First-principles data

## MgAg2Au3 (Cmmm)
DFT (r2SCAN) results
colour CIELAB (L*): 90
colour CIELAB (a*): 3
colour CIELAB (b*): 6
colour CIELAB (C*): 6

## Mg3Au4Ga2 (C2/m)
DFT (r2SCAN) results
interband ε2 (0.5 eV): 75
interband ε2 (0.75 eV): 54
interband ε2 (1 eV): 46
interband ε2 (1.25 eV): 32
interband ε2 (1.5 eV): 26
interband ε2 (2 eV): 18

## Pmc21 AlInN2(010) [wurtzite (10-10)] on Fm-3m RbBr(100)
r2SCAN+rVV10 with HSE06 band edges results
valence offset (film less substrate): 1.75 eV
conduction offset (film less substrate): -1.09 eV

## ScNi2Al5 (I4/mmm)
DFT (r2SCAN) results
volume: 14 Å³/atom

## LaCoIn2Bi (P4/mmm)
HSEsol results
calculated band gap: 0.0 eV

## tetragonal Rb2CaH4(001)/cubic InSb(110) interface
r2SCAN+rVV10 results
work of separation: 0.17 J/m²
shortest distance across: 3.61 Å
interface dipole: -0.62 eV

## Sc6PtP2Se3 (C2/m)
DFT (r2SCAN) results
states at Fermi level with spin-orbit coupling: 0.54 per eV per atom

## RbInAs2O7 (P-1)
DFT (r2SCAN) results
electrons per atom (filled shells, Rb 4p): 6.0
band centre from the valence band top (filled shells, Rb 4p): -7.88 eV
electrons per atom (filled shells, In 5s): 0.5
band centre from the valence band top (filled shells, In 5s): -5.31 eV
electrons per atom (filled shells, In 5p): 0.7
band centre from the valence band top (filled shells, In 5p): -3.66 eV

## NbV2O7 (Pa-3)
DFT (r2SCAN) results
net moment: 0.1 μB/atom

## EuMg5 (P6/mmm)
hybrid DFT (HSE06) results
net moment: 1.2 μB/atom

## SrLaFe2O6 (Fm-3m)
hybrid DFT (HSE06) results
net moment: 0.9 μB/atom

## Y2CoAl8 (P4/mmm)
DFT (r2SCAN) results
states at the Fermi level: 0.29 per eV per atom